First-principles data

- Cu2NiTeO6 (I212121): r²SCAN+U, from the elastic constants longitudinal elastic wave velocity of the polycrystalline aggregate 6.38 km/s, polycrystalline shear wave velocity vs 3.25 km/s, elastic Debye temperature 487 K